DFT results

Compound, Space group, Functional, Mean Se–neighbor distance (4 nearest neighbors) [angstrom], Mean S–neighbor distance (4 nearest neighbors) [angstrom]
Cd5S2Se2Te2Zn, Cm, HSE, 2.665, 2.552